DFT results

Task: estimate the SevenNet-0 (machine-learned potential) result for cubic ordered Ge₀.₁₂₅Si₀.₈₇₅ (P4̄3m).
Answer: energy relative to the P1 structure -0.59 meV/atom